formula & symmetry & system & measured & functional & remark & result \\
\hline
Y4C4Te & P-1 & (11-1) surface & - & r2SCAN+rVV10 & - & E_vac − E_F 2.73 eV \\
ScTiAl2 & P4/mmm & - & - & r2SCAN & - & C_abs/V of a small sphere in water (400–700 nm) 16 μm²/μm³; C_abs/V of a small sphere in water (700–1350 nm) 5.8 μm²/μm³ \\
SrCa₂VF₈ & P2/m & - & - & HSE06 & - & size of the largest magnetic moment inside any vanadium atomic sphere 2.33 μB \\
Ni₅Ir₂Ga & Fmmm & - & - & r2SCAN & - & net magnetic moment μ 0.54 Bohr magnetons per atom \\
tetragonal HgI₂(001) covered by spinel ZnRh₂O₄(100) & - & - & - & r2SCAN+rVV10 & - & work per unit area to separate the interface into two free surfaces 0.979 J m-2; shortest interatomic distance across the interface 2.10 angstrom; interface dipole -0.397 eV \\
Li₂FeIn₂O₅ & Cm & double counting: following, bands: pbesol, kelvin: 600 & - & PBEsol+DMFT at 600 K & - & smaller of the magnetic-ion shares of the valence and conduction band edge states in DMFT, taken as 0 when no gap exists or a wide band sets it 9 % \\
zinc-blende InSb & F-43m & mobile holes (h⁺) & - & HSE06 + SOC & - & Seebeck coefficient S at T = 600 K and doping concentration 1e+18 cm⁻³ -6 μV/K; Seebeck coefficient S at T = 600 K and doping concentration 1e+19 cm⁻³ 264 μV/K; Seebeck coefficient S at T = 600 K and doping concentration 1e+20 cm⁻³ 128 μV/K \\
Co₄Pd & R-3m & no spin & - & PBEsol & - & average volume per atom 10.9 Å^3/atom \\
TiMo₃ & Immm & (015) surface & - & r2SCAN & - & E_surf 3.06 J m-2 \\
ZnO & F-43m & - & band gap = 3.27 eV (zinc blende) & GW (G0W0@PBEsol) & - & calculated electronic band gap 1.71 eV \\
GaAl₃O₆ & P-1 & native oxygen interstitial (Oᵢ) & - & r2SCAN with HSE06 band edges & further charges may be stable & unpaired electron number in the q = 0 state 0.00; unpaired electron number in the q = -1 state 1; unpaired electron number in the q = -2 state 0.00 \\
antiperovskite Ni₃ZnC & - & -0.8% biaxial strain in the (001) plane & - & r2SCAN-L & - & average volume per atom 10.5 Å^3/atom \\